DFT results

WC predicts that ordered Hf0.5Zr0.5C [P-3m1, #164] has a N(E) within ~0.4 eV of EF of 0.180 states/eV per atom.
vdW-DF2 predicts that O replacing N (next to 3 Hf and 3 V) in Hf2TiVN4 [R-3m, #166] (25% O doping) has a N(E) within ~0.4 eV of EF of 0.493 states/eV per atom, a spin polarisation of the electronic states near the Fermi level of 18.17 %, a net spin magnetisation per cell of 1.276 μB and a largest local magnetic moment (spin contribution) of 1.220 μB.